First-principles data

When Cd2Zn2Hg2S3Se3 (Cm) is calculated with Stillinger-Weber (force field), the unit cell volume is 591.1 Å³ and the number of formula units Z is 2.
When ordered Hf0.75Zr0.25O2 (I-42m) is calculated with DFT (PBEsol), the unit cell volume is 260.8 Å³ and the number of atoms in the cell is 24.